Computed values

Within r2SCAN+D4, triclinic Ge4SeS3 in #2 is found to have a calculated band gap of a free layer of 1.97 eV.